Ag5Co2F12 (silver cobalt fluoride) (No. 12); r2SCAN+U; unit cell volume: 540.4 Å³; number of formula units Z: 2; volume per atom: 14.22 Å³
AgZnSH (No. 166); HSE06; unit cell volume (hexagonal axes, 24 atoms): 381.2 Å³
Sc2MoB6 (scandium molybdenum boride) (No. 191); r2SCAN; unit cell volume: 83.99 Å³; number of atoms in the cell: 9
SrSc2W4Sb (strontium scandium tungsten antimonide) (No. 63); r2SCAN; unit cell volume (Z = 4): 700.2 Å³
Ga3Al2N2Sb3 (No. 160); PBE+D3; unit cell volume (hexagonal axes, Z = 3): 619.9 Å³
PbZnSn2Se4 (lead zinc tin selenide) (No. 12); LDA; unit cell volume (Z = 2): 385.2 Å³
Mo (Im-3m); r2SCAN; unit cell volume (2 atoms): 31.41 Å³
CoAlV2O8 (Cm); PBE; unit cell volume: 261.8 Å³; number of formula units Z: 2; volume per atom: 10.91 Å³